Computed values

Crystal & Space group & Functional & Remark & net magnetization [μB per atom] & experiment \\
\hline
Ga2Ge2O7 & No. 14 & r2SCAN+rVV10 & - & 0.00 & - \\
Sm3Er2Pt2Pb & No. 121 & r2SCAN & 4f moments left out & 0.00 & - \\
Ca3MoO6 & No. 14 & HSEsol & - & 0.00 & - \\
Sc3HfSi4O13N & No. 12 & r2SCAN & - & 0.00 & - \\
La2Mn3CuGe4 & No. 115 & r2SCAN & the magnetic order is undecided & 0.00 & - \\
Sr2LaO3 & No. 166 & r2SCAN & - & 0.00 & - \\
Na2AgHgF8 & No. 2 & r2SCAN & - & 0.08 & - \\
cubic GeTe & Fm-3m & HSEsol & - & 0.00 & - \\
Mn2CrO4 & P-1 & r2SCAN+U & - & 0.00 & Mn2CrO4 (spinel): saturation moment per atom = 0.154 μB \\
Nb5Cr4Mn & No. 123 & r2SCAN & - & 0.29 & - \\
GdBrF2 & R-3m & r2SCAN+rVV10 & - & 1.75 & - \\
Sr6NiAu2 & No. 148 & r2SCAN & - & 0.01 & - \\
C2H7CoO8P & No. 14 & r2SCAN+U+rVV10 & - & 0.00 & - \\
Y3GaO & No. 63 & r2SCAN & - & 0.00 & - \\
Fe3Al8 & No. 15 & r2SCAN & - & 0.00 & - \\
Ti2WCo3AlGe2 & No. 6 & r2SCAN & - & 0.20 & - \\
Sr4Ti4O11 & Amm2 & r2SCAN+U & - & 0.11 & - \\
manganese mononitride & No. 2 & r2SCAN & - & 0.00 & - \\
Sr7GeN6 & No. 60 & r2SCAN & - & 0.00 & - \\
MgHf2N3 & No. 71 & r2SCAN & - & 0.00 & - \\
Ag4Cu3F10 & No. 71 & r2SCAN+U & - & 0.00 & - \\
Ti6InAl5 & No. 71 & r2SCAN & - & 0.00 & - \\
tungsten(IV) oxide & No. 19 & r2SCAN+U & - & 0.00 & - \\
Rb4PuF10 & P4/m & r2SCAN & - & 0.13 & - \\